DFT results

VMnPd2 (space group P4/mmm) was studied in r²SCAN, where its energy above hull equals 7 meV/atom, its cohesive energy equals 4.42 eV/atom, its states at Fermi level equals 0.69 per eV per atom, its unenhanced Sommerfeld coefficient equals 6.48 mJ/(mol K²) and its density equals 9.12 g/cm³.

rhombohedral PdPt2Si4 (space group R-3m, No. 166) (-1.6% biaxial strain in the (0001) plane) was studied in PBEsol+DMFT, where its electronic heat capacity coefficient γ equals 5.607 mJ/(mol K²).

Within r²SCAN, tetragonal Fe2NbGa (space group P4/mmm, No. 123) is found to have an energy above hull of 131 meV/atom, a cohesive energy of 4.75 eV/atom, a states at Fermi level of 0.35 per eV per atom, an unenhanced Sommerfeld coefficient of 3.32 mJ/(mol K²) and a density of 8.35 g/cm³.

orthorhombic Ni3Cu (space group Cmmm, No. 65) was studied in r²SCAN, where its energy above hull equals 45 meV/atom, its cohesive energy equals 4.42 eV/atom, its states at Fermi level equals 0.98 per eV per atom, its unenhanced Sommerfeld coefficient equals 9.24 mJ/(mol K²) and its density equals 9.29 g/cm³.

orthorhombic La2GaSn (space group Amm2, No. 38) was studied in r²SCAN, where its energy above hull equals 29 meV/atom, its cohesive energy equals 4.32 eV/atom, its states at Fermi level equals 0.45 per eV per atom, its unenhanced Sommerfeld coefficient equals 4.24 mJ/(mol K²), its density equals 6.38 g/cm³ and its formation energy with spin-orbit coupling equals -0.837 eV/atom.

amorphous Si94Zn6 oxide was studied in r²SCAN+rVV10 (remark: a learned potential made the glass; the cells have voids), where its vibrational entropy at 300 K equals 1.73 k_B per atom and its zero-point energy equals 103 meV/atom.

Pr5Rh4Sn10 (space group P4/mbm) was studied in r²SCAN (remark: 4f levels left out), where its energy above hull equals 0.0 meV/atom, its states at Fermi level equals 0.46 per eV per atom, its unenhanced Sommerfeld coefficient equals 20.5 mJ/(mol K²), its density equals 8.21 g/cm³ and its formation energy with spin-orbit coupling equals -0.796 eV/atom.

Within r²SCAN, hexagonal LaZr3N4 (space group P63/mmc, No. 194) is found to have an energy above hull of 21 meV/atom, a cohesive energy of 6.85 eV/atom, a states at Fermi level of 0.31 per eV per atom, an unenhanced Sommerfeld coefficient of 5.76 mJ/(mol K²) and a density of 7.34 g/cm³.

rhombohedral Y5Ti3N8 (space group R-3m, No. 166) (on the lattice of Y5Zr3N8) was studied in PBEsol+DMFT, where its electronic heat capacity coefficient γ equals 16.90 mJ/(mol K²).

cubic Y6In2O (space group Fm-3m, No. 225) was studied in GGA-PBEsol, where its lowest optical phonon at the zone centre (negative if imaginary) equals 59.29 cm⁻¹, its mean linear thermal expansion coefficient at 300 K equals 11.45 10⁻⁶/K, its mean Grüneisen parameter at 300 K equals 1.374, its heat capacity at constant pressure at 300 K equals 222.84 J/(mol K) and its entropy at 298.15 K equals 349.56 J/(mol K).

Within r²SCAN+rVV10, amorphous Si60K21Ca19 oxide (remark: a learned potential made the glass; the cells have voids) is found to have a vibrational entropy at 300 K of 2.19 k_B per atom and a zero-point energy of 87.9 meV/atom.

Within r²SCAN, co-substituted Cu6Sn5 (Ni on 6/12 Cu sites, Zn on 2/10 Sn sites) is found to have a volume change on forming from the elements of -6.61 %, a heat of formation of -0.154 eV/atom and an energy above competing phases of 0.024 eV/atom.

LaNi2Rh (space group R-3m) was studied in r²SCAN, where its energy above hull equals 81 meV/atom, its cohesive energy equals 5.03 eV/atom, its states at Fermi level equals 0.70 per eV per atom, its unenhanced Sommerfeld coefficient equals 6.56 mJ/(mol K²) and its density equals 9.26 g/cm³.

orthorhombic IrGe (space group Pnma, No. 62) was studied in r²SCAN, harmonic, at constant volume, where its harmonic heat capacity at 298 K by r2SCAN equals 47.2 J/(mol K).

PtPb2(s) was studied in r²SCAN, where its volume change on forming from the elements equals -7.93 %, its heat of formation equals -49.56 kJ/mol, its energy above competing phases equals 16.56 kJ/mol, its Young's modulus equals 45.900 GPa, its bulk modulus equals 83.0 GPa and its shear modulus equals 16.3 GPa.

Within r²SCAN, La4Ga3 (space group R-3) is found to have an energy above hull of 84 meV/atom, a cohesive energy of 3.99 eV/atom, a states at Fermi level of 0.98 per eV per atom, an unenhanced Sommerfeld coefficient of 16.17 mJ/(mol K²) and a density of 6.49 g/cm³.

trigonal AgMnAtO6 (space group P312, No. 149) was studied in r²SCAN, where its energy above hull equals 140 meV/atom, its states at Fermi level equals 0.17 per eV per atom, its unenhanced Sommerfeld coefficient equals 3.60 mJ/(mol K²), its density equals 6.75 g/cm³ and its formation energy with spin-orbit coupling equals -0.648 eV/atom.

Within GGA-PBEsol, antiperovskite Ca3SnO is found to have a lowest optical phonon at the zone centre (negative if imaginary) of 119.9 cm⁻¹, a mean linear thermal expansion coefficient at 300 K of 14.55 10⁻⁶/K, a mean Grüneisen parameter at 300 K of 1.502, a heat capacity at constant pressure at 300 K of 117.15 J/(mol K) and an entropy at 298.15 K of 153.55 J/(mol K).

Within r²SCAN, Sn-substituted AuSb2 (3 of 16 Sb sites) is found to have a volume change on forming from the elements of -4.46 %, a heat of formation of -0.0924 eV/atom and an energy above competing phases of -0.0068 eV/atom.

cubic YCu6O8Cl (space group Fm-3m, No. 225) was studied in r²SCAN, where its energy above hull equals 0.0 meV/atom, its cohesive energy equals 4.50 eV/atom, its states at Fermi level equals 0.11 per eV per atom, its unenhanced Sommerfeld coefficient equals 4.2 mJ/(mol K²) and its density equals 5.45 g/cm³.

Nb3MoCN2 (space group Imm2) was studied in PBEsol+DMFT, where its electronic heat capacity coefficient γ equals 7.322 mJ/(mol K²).

CoIrSe6 (space group P-1) was studied in r²SCAN, where its energy above hull equals 82 meV/atom, its cohesive energy equals 3.58 eV/atom, its states at Fermi level equals 0.07 per eV per atom, its unenhanced Sommerfeld coefficient equals 1.28 mJ/(mol K²), its density equals 7.62 g/cm³ and its formation energy with spin-orbit coupling equals -0.205 eV/atom.

monoclinic Cr5SnSe8 (space group Cm, No. 8) was studied in r²SCAN, where its energy above hull equals 45 meV/atom, its cohesive energy equals 3.65 eV/atom, its states at Fermi level equals 0.23 per eV per atom, its unenhanced Sommerfeld coefficient equals 7.4 mJ/(mol K²), its density equals 5.45 g/cm³ and its formation energy with spin-orbit coupling equals -0.729 eV/atom.

hexagonal Ba3AcIr2O9 (space group P63/mmc, No. 194) was studied in r²SCAN, where its energy above hull equals 0.0 meV/atom, its cohesive energy equals 5.56 eV/atom, its states at Fermi level equals 0.34 per eV per atom, its unenhanced Sommerfeld coefficient equals 11.9 mJ/(mol K²), its density equals 8.09 g/cm³ and its formation energy with spin-orbit coupling equals -2.283 eV/atom.

orthorhombic MgPdPtAg (space group Pmmm, No. 47) was studied in r²SCAN, where its energy above hull equals 42 meV/atom, its cohesive energy equals 4.05 eV/atom, its states at Fermi level equals 0.37 per eV per atom, its unenhanced Sommerfeld coefficient equals 3.52 mJ/(mol K²), its density equals 11.42 g/cm³ and its formation energy with spin-orbit coupling equals -0.443 eV/atom.

Within PBEsol+DMFT, cubic NiS2 (space group Pa-3, No. 205) (on the lattice of AgS2) is found to have an electronic heat capacity coefficient γ of 17.232 mJ/(mol K²).

Within r²SCAN, Y2ZnS4 (space group Fd-3m) is found to have a vibrational entropy (50 K) of 18.9 J/(mol K), a vibrational entropy (100 K) of 65.1 J/(mol K), a vibrational entropy (200 K) of 150.5 J/(mol K), a vibrational entropy (298 K) of 212.8 J/(mol K), a vibrational entropy (600 K) of 329.0 J/(mol K) and a vibrational entropy (1000 K) of 417.2 J/(mol K).

A (110) slab of tetragonal TiNb2CN2 (space group I4/mmm, No. 139) (4.3 Å film) was studied in PBEsol+DMFT, where its electronic heat capacity coefficient γ equals 9.558 mJ/(mol K²).

rhombohedral TiTaC2 (space group R-3m, No. 166) was studied in r²SCAN, where its energy above hull equals 10 meV/atom, its cohesive energy equals 7.86 eV/atom, its states at Fermi level equals 0.28 per eV per atom, its unenhanced Sommerfeld coefficient equals 2.68 mJ/(mol K²), its density equals 9.86 g/cm³ and its formation energy with spin-orbit coupling equals -0.893 eV/atom.

orthorhombic BiCu2O2(PO4) (space group Pnma, No. 62) was studied in r²SCAN, where its isochoric heat capacity (50 K) equals 36 J/(mol K), its isochoric heat capacity (100 K) equals 85 J/(mol K), its isochoric heat capacity (200 K) equals 147 J/(mol K), its isochoric heat capacity (298 K) equals 182 J/(mol K), its isochoric heat capacity (600 K) equals 225 J/(mol K) and its isochoric heat capacity (1000 K) equals 240 J/(mol K).

α-La2S3 was studied in r²SCAN+rVV10, where its isochoric heat capacity (50 K) equals 33.0 J/(mol K), its isochoric heat capacity (100 K) equals 76.0 J/(mol K), its isochoric heat capacity (200 K) equals 108.0 J/(mol K), its isochoric heat capacity (298 K) equals 116.5 J/(mol K), its isochoric heat capacity (600 K) equals 122.5 J/(mol K) and its isochoric heat capacity (1000 K) equals 124.0 J/(mol K). Measurements on La2S3 (phase not stated) find a heat capacity of 28.894 cal/(mol K) (298 K).

cubic Co2LiGe (space group Fm-3m, No. 225) was studied in PBEsol+DMFT, where its electronic heat capacity coefficient γ equals 5.696 mJ/(mol K²).